First-principles data

| Formula | Space group | Method | Remark | Result |
|---|---|---|---|---|
| Ti$_{4}$Cu$_{2}$Ga$_{5}$ | P2/m | r2SCAN meta-GGA | - | formation energy -0.39 eV per atom |
| HfZrNi$_{2}$Sn$_{2}$ | Pm | r2SCAN meta-GGA | - | formation energy -0.72 eV per atom |
| MgTa$_{3}$Ru$_{4}$ | I4/mmm | r2SCAN meta-GGA | - | shear modulus 113 GPa; Young's modulus 293 GPa; Poisson ratio 0.30; density 13.1 g/cm³; hydrostatic bulk modulus 242 GPa; universal anisotropy index 0.00 |
| Ga$_{4}$NPAs$_{2}$ | Pmm2 | HSE06 hybrid DFT | doubtful: the average over energy may be far from the value at the Fermi level itself, and can even change the other way | density of states within about 0.4 eV of the Fermi level 0.017 states/eV per atom |
| skutterudite iridium triphosphide | - | r2SCAN meta-GGA | - | bulk modulus 183 GPa |
| LaPtPdIn2 | P4/nmm | PET-OMat-S (machine-learned potential) | - | elastic constant C11 86.64 GPa; elastic constant C12 86.62 GPa; elastic constant C13 80.34 GPa; elastic constant C33 100.1 GPa; elastic constant C44 16.01 GPa |
| BaPtCdSn2 | Imm2 | r2SCAN meta-GGA | - | density of states within about 0.2 eV of the Fermi level 0.434 states/eV per atom |
| PaPu6O12 | R-3 | r2SCAN+U | - | volume 15.5 Å³ per atom |
| Ni4Co8Pd3Pt | P3m1 | HSE12s | doubtful: it includes the strain energy of another functional's geometry | energy of mixing from NiCo2Pd and NiCo2Pt in the P3m1 structure -62.28 meV/atom |
| GdTcRhSi2 | I-4m2 | r2SCAN meta-GGA | - | site moments (Gd) 7.13 μB; site moments (Tc) 0.05 μB |
| Ge$_{5}$Te$_{6}$ | C2/m | r2SCAN+rVV10 | - | states at the Fermi level 0.54 per eV per atom |
| Zn5STe4 | R3m | DFT (PBEsol) | - | lowest optical phonon at the zone centre (negative if imaginary) 30.60 cm⁻¹; mean lattice thermal conductivity at 300 K 6.561 W/(m K); lattice thermal conductivity across the c axis at 300 K 6.805 W/(m K); mean lattice thermal conductivity at 300 K with a single isotope of each element 6.711 W/(m K) |
| Ta$_{2}$Ru$_{3}$Al | P4/mmm | AM05 | - | density of states within about 0.2 eV of the Fermi level 0.800 states/eV per atom |
| RbCaPO$_{4}$ | P2$_{1}$/m | r2SCAN shifted to the HSE06 gap | - | refractive index at long wavelengths 1.58; electronic permittivity 2.51; refractive index at 589 nm 1.60; birefringence at long wavelengths 0.023; birefringence at 589 nm 0.024; Abbe number 72 |
| amorphous In68Ga20Zn12 oxide | - | r2SCAN with HSE06's shift | a learned potential made the glass | refractive index at 633 nm 2.103 |
| cubic InAs(110)/tetragonal InGaSb$_{2}$(112) [zincblende (110)], coincidence cell 2 | - | r2SCAN+rVV10 | not checked against measurements | valence offset (film less substrate) -0.66 eV; conduction offset (film less substrate) -0.48 eV |